{"formula": "NaAgF2", "sg": "P4/mmm", "xc": "BLYP", "unit cell volume [Å³]": 61.71, "number of atoms in the cell": 4}
{"formula": "intermetallic Th3IrPt2Al3", "sg": "P-62m", "xc": "r²SCAN", "unit cell volume [Å³]": 190.7, "number of atoms in the cell": 9}
{"formula": "wurtzite BP", "sg": "P63mc", "xc": "MACE-MPA-0 (machine-learned potential)", "unit cell volume (4 atoms) [Å³]": 47.14}
{"formula": "CdAl2GeSbAs3", "sg": "Cm", "xc": "HSE06", "unit cell volume [Å³]": 406.1, "number of atoms in the cell": 16}
{"formula": "YCu2In3", "sg": "P6/mmm", "xc": "r²SCAN", "unit cell volume [Å³]": 122.4, "number of formula units Z": 1}
{"formula": "Ti3VC2N2", "sg": "C2/m", "xc": "PBE", "unit cell volume (Z = 2) [Å³]": 153.2}
{"formula": "cesium calcium bromide", "sg": "Cmcm", "xc": "r2SCAN+rVV10", "unit cell volume [Å³]": 697.2, "number of formula units Z": 4, "volume per atom [Å³]": 34.86}
{"formula": "NaAgIn2Te4", "sg": "I-4", "xc": "r2SCAN+rVV10", "unit cell volume [Å³]": 567.2, "number of atoms in the cell": 16}